First-principles data

## CoPd5Se12 (space group C2/m)
r²SCAN+rVV10 results
formation energy: -0.31 eV per atom

## hexagonal MnAs(101̄0)/tetragonal BaCu₂O₂(001)
r²SCAN+rVV10 with HSE06 band edges results
remark: this method failed a lab check: a barrier's change between two metals on one substrate
electron barrier: 1.44 eV
hole barrier: 1.15 eV

## monolayer SnO on NiSi2(110)
r²SCAN+rVV10 results
unrelaxed work of separation: 0.956 J/m²
spacing: 2.494 Å
work function of the contact: 4.750 eV
change of vacuum level on adding the sheet: -1.026 eV

## Sr2SnSbP (space group P21/m)
r²SCAN+rVV10 results
energy above hull: 66 meV/atom
cohesive energy: 3.68 eV/atom
density: 4.48 g/cm³
formation energy with spin-orbit coupling: -0.938 eV/atom

## InAlP₂(001) covered by TiAl
r²SCAN with HSE06 band edges results
remark: this method failed a lab check: a barrier's change between two contacts on one III–V crystal; this method failed a lab check: a barrier's change between two nitrides or other such compounds on Si or Ge
electron barrier: 1.00 eV
hole barrier: 1.23 eV

## W6PtRh (space group P4/mmm), at 1.5 GPa
PBEsol results
volume: 15.2 Å³ per atom

## Li₄P₂S₆ (space group P3̄m1), V_{Li}, 6h position, fractional coordinates 0.33, 0, 0.5, optimal growth conditions for forming this defect
r²SCAN with HSE06 band edges results
remark: further charges may be stable
formation energy with Fermi level at valence band top (charge 0): 0.93 eV
formation energy with Fermi level at valence band top (charge -1): 1.50 eV

## Mg₂PtSr (space group Cmcm), (100)-oriented surface, Mg2PtSr-terminated, with Mg2PtSr beneath
r2SCAN results
outer atoms move out from slab middle (Sr): -0.07 Å
outer atoms move out from slab middle (Pt): -0.25 Å
outer atoms move out from slab middle (Mg): -0.04 Å